Simulation summary

When W2Ti2CuAl3 [P4mm] is calculated with r²SCAN, the unit cell volume is 120.8 Å³, the number of atoms in the cell is 8 and the volume per atom is 15.10 Å³.